Calculated properties

PBE+D3(BJ) gives a two-dimensional crystal of ordered BiSbSe<sub>1.5</sub>Te<sub>1.5</sub> (space group Pm) (2 layers) a cleaving energy of 0.43 J/m2. PET-OMat-S+D3(BJ) (machine-learned potential) gives a two-dimensional crystal of orthorhombic chromous iodide (1 layer) a cleaving energy of 0.26 J/m2. PBE+D3(BJ) gives a two-dimensional crystal of AlVSe<sub>2</sub>Te<sub>2</sub> (space group Pm) (2 layers) a cleaving energy of 0.56 J/m2. PBE+D3(BJ) gives a two-dimensional crystal of ordered In<sub>0.5</sub>Ga<sub>0.5</sub>Se<sub>0.5</sub>Te<sub>0.5</sub> (space group R3m) (2 layers) a cleaving energy of 0.34 J/m2. LDA gives a sheet of Ta2PdS6 (space group C2/m) (2 layers) a cleaving energy of 0.32 J/m2. MACE-MPA-0+D3(BJ) (machine-learned potential) gives a two-dimensional crystal of Hf<sub>2</sub>TiS<sub>6</sub> (space group C2/m) (2 layers) a cleaving energy of 0.40 J/m2. PBE+D3(BJ) gives a two-dimensional crystal of α-argentic fluoride (space group Pbca) (2 layers) a cleaving energy of 0.54 J/m2. PBE+D3(BJ) gives a two-dimensional crystal of 4H-niobium(IV) selenide (space group P-6m2) (3 layers) a cleaving energy of 0.64 J/m2. PBE+D3(BJ) gives a two-dimensional crystal of SnMoSSe<sub>3</sub> (space group Cm) (1 layer) a cleaving energy of 0.47 J/m2. PET-OMAD-S+D3(BJ) (machine-learned potential) predicts that a two-dimensional crystal of 4H-stannic sulfide (space group P6<sub>3</sub>mc) (3 layers) has a cleaving energy of 0.53 J/m2. r2SCAN+D3(BJ) gives a two-dimensional crystal of aluminium monoselenide (space group C2/m) (2 layers) a cleaving energy of 0.24 J/m2. PBE+D3(BJ) gives a two-dimensional crystal of ordered Sn<sub>0.5</sub>Ge<sub>0.5</sub>Sb<sub>2</sub>Te<sub>4</sub> (space group Cm) (1 layer) a cleaving energy of 0.48 J/m2. SevenNet-l3i5+D3(BJ) (machine-learned potential) gives a two-dimensional crystal of Zn<sub>2</sub>PI (space group R3m) (2 layers) a cleaving energy of 0.44 J/m2. PBE+D3(BJ) gives a two-dimensional crystal of hafnium(IV) oxide (space group P-3m1) (3 layers) a cleaving energy of 0.36 J/m2. MACE-MPA-0+D3(BJ) (machine-learned potential) predicts that a two-dimensional crystal of K<sub>2</sub>Pb<sub>3</sub>C<sub>3</sub>O<sub>9</sub>F<sub>2</sub> (space group P6<sub>3</sub>/mmc) (2 layers) has a cleaving energy of 0.40 J/m2. PET-OMAD-S+D3(BJ) (machine-learned potential) gives a two-dimensional crystal of In<sub>2</sub>GaSe<sub>2</sub>S (space group Cm) (2 layers) a cleaving energy of 0.47 J/m2. PBE+D3(BJ) predicts that a two-dimensional crystal of Bi<sub>2</sub>OS<sub>2</sub> (space group P4/nmm) (2 layers) has a cleaving energy of 0.71 J/m2. AM05 predicts that a two-dimensional crystal of boron nitride (space group P-6m2) (2 layers) (remark: doubtful: it includes the strain energy of another functional's geometry) has a cleaving energy of 0.07 J/m2. rVV10 gives a sheet of InGaNSb (space group Cm) (2 layers) (remark: doubtful) a cleaving energy of 0.56 J/m2. r2SCAN+D3(BJ) predicts that a sheet of Zn2PBr (space group P3m1) (1 layer) has a cleaving energy of 0.30 J/m2. PBE+D3(BJ) gives a two-dimensional crystal of ZrSeTe (space group P3m1) (3 layers) a cleaving energy of 0.52 J/m2. rev-vdW-DF2 predicts that a sheet of CdTeMoO6 (space group P-421m) (2 layers) has a cleaving energy of 0.45 J/m2. PET-MAD-S 1.6+D3(BJ) (machine-learned potential) gives a sheet of Sb2Te3 (space group Pnma) (2 layers) a cleaving energy of 0.39 J/m2. r2SCAN+D3(BJ) predicts that a two-dimensional crystal of WSSe (space group Cm) (2 layers) has a cleaving energy of 0.47 J/m2. PBE+D3(BJ) gives a two-dimensional crystal of ScSb<sub>3</sub>Se<sub>2</sub>Te<sub>4</sub> (space group Pm) (2 layers) a cleaving energy of 0.47 J/m2. LDA predicts that a two-dimensional crystal of ordered GaTe<sub>0.5</sub>Se<sub>0.5</sub> (space group R3m) (2 layers) has a cleaving energy of 0.17 J/m2. r2SCAN+D3(BJ) predicts that a sheet of MgAl2H8 (space group P-3m1) (3 layers) has a cleaving energy of 0.40 J/m2. PBE+D3(BJ) predicts that a two-dimensional crystal of AgBiAsCl (space group R3m) (2 layers) has a cleaving energy of 1.06 J/m2. PET-OMAD-S+D3(BJ) (machine-learned potential) predicts that a sheet of InGaSe2 (space group P63mc) (4 layers) has a cleaving energy of 0.50 J/m2. PBE+D3(BJ) gives a two-dimensional crystal of BiInSb<sub>4</sub>Te<sub>9</sub> (space group Cm) (2 layers) a cleaving energy of 0.46 J/m2. PBE+D3(BJ) gives a two-dimensional crystal of WMo<sub>2</sub>SnTe<sub>8</sub> (space group Pm) (1 layer) a cleaving energy of 0.58 J/m2. PBE+D3(BJ) predicts that a two-dimensional crystal of GeSSe (space group P3m1) (3 layers) has a cleaving energy of 0.39 J/m2.